Simulation summary

Mn3Sc2Ge in Ama2 by r2SCAN => formation energy -0.37 eV/atom
Ir3La in R-3m by PBE0 => formation energy -0.60 eV/atom
Rh6ScSb4 in P-6m2 by r2SCAN => mean Bader charge (Sc) 1.63 e, mean Bader charge (Rh) -0.50 e, mean Bader charge (Sb) 0.35 e
AgAu3 in Pmm2, external pressure of 4.5 GPa by vdW-DF-cx => density of states within about 0.2 eV of the Fermi level 0.331 states/eV per atom, mean Fermi velocity 10.06 10⁵ m/s
C2N2O6S2 in C2/c by PET-OMat-S+D3(BJ) (machine-learned potential) => lowest optical phonon at the zone centre (negative if imaginary) 39.52 cm⁻¹
HfTi2VN4 in Cm by r2SCAN => volume 10.0 Å³/atom
BeLaN in Cmcm by optB86b-vdW => barrier to sliding 30.14 meV/Å², barrier to sliding, at the harder gap if there are two 30.14 meV/Å²
La5NS4 in R-3m by r2SCAN => daylight through a 10 nm film 82 %, width of hyperbolic range 0.00 eV, mean interband ε2 from 800 to 2500 nm 5.8
AlPtBa2 in R3m by r²SCAN+rVV10 => layer strain when freed 1.9 %, layer spacing in the crystal 8.77 Å, shortest contact between layers 4.95 Å
AgTi2Zr in P4/mmm by PET-OMAD-S (machine-learned potential) => lowest optical phonon at the zone centre (negative if imaginary) 94.48 cm⁻¹
TeAsCl in P3m1 by HSE06+D3 => calculated smallest direct gap 1.818 eV
amorphous Ta2O5, interstitial C, mean over sites by HSE06 (remark: this method failed its lab check; a learned potential made the glass) => transition level above valence band (-1/-2) 3.72 eV, transition level below conduction band (-1/-2) 1.16 eV, transition level above valence band (-2/-3) 4.38 eV, transition level below conduction band (-2/-3) 0.50 eV, transition level above valence band (-3/-4) 3.53 eV, transition level below conduction band (-3/-4) 1.35 eV
ScPd2In2 in P-3m1 by r2SCAN => field gradient Vzz (Sc) 6.83 ×10²¹ V/m², field gradient's asymmetry (Sc) 0.00, quadrupole coupling size (Sc) 36.3 MHz, highest NQR line (Sc) 7.78 MHz, field gradient Vzz (Pd) -2.51 ×10²¹ V/m², field gradient's asymmetry (Pd) 0.00
Sn2Al2Sr3 in Immm, mobile holes (h⁺) by HSE06+SOC => Seebeck coefficient at 600 K (doping 1e+18 per cm³) -4 μV/K, Seebeck coefficient at 600 K (doping 1e+19 per cm³) -4 μV/K, Seebeck coefficient at 600 K (doping 1e+20 per cm³) -5 μV/K, Seebeck coefficient at 600 K (doping 1e+21 per cm³) -9 μV/K
K4La3NpSe8 in R-3m by r²SCAN+rVV10 => electron mass (in the ab plane) 0.61 m_e, electron mass (along c) 0.82 m_e
Hg2K2TeO6 in C2/m by r2SCAN => electron mass (along b) 0.30 m_e, electron mass (at 5° from a) 0.35 m_e, electron mass (at 5° from the normal to the ab plane) 0.69 m_e
Zr4MoZn3 in P4/mmm by r2SCAN => field gradient Vzz (Mo) 8.43 ×10²¹ V/m², field gradient's asymmetry (Mo) 0.00, quadrupole coupling size (Mo) 4.48 MHz, highest NQR line (Mo) 1.34 MHz
AlFe6Ge in P4/mmm by r2SCAN => density 7.44 g/cm³, energy above competing phases 5 meV/atom, cohesive energy 4.56 eV/atom, states at Fermi level 0.43 per eV per atom
a-Se37Te29Sb19Ga15 by r²SCAN+D3 (remark: a learned potential made the glass) => formation energy -0.244 eV/atom
CuYBaS3 in Cmcm, CB electrons by HSE06+SOC => Seebeck coefficient at 900 K (doping 1e+18 per cm³) -569 μV/K, Seebeck coefficient at 900 K (doping 1e+19 per cm³) -372 μV/K, Seebeck coefficient at 900 K (doping 1e+20 per cm³) -185 μV/K
tI32-BaGe3 by r2SCAN => absorption of a small sphere in water (400 to 700 nm) 14 μm²/μm³, absorption of a small sphere in water (700 to 1350 nm) 3.6 μm²/μm³
Ca3Al2(SO4)(OH)2F8·2H2O in C2/c by r2SCAN => energy above hull 0.0 meV/atom, cohesive energy 4.85 eV/atom, density 2.75 g/cm³; vs experiment: density = 2.738 g/cm³ (creedite, single crystal, calculated from X-ray cell)
GaNi4Zr in F-43m by r2SCAN => calculated band gap 0.00 eV
Ta2Os2Ir4GaCu3S16 in I-42m by HSE06 => calculated band gap 1.07 eV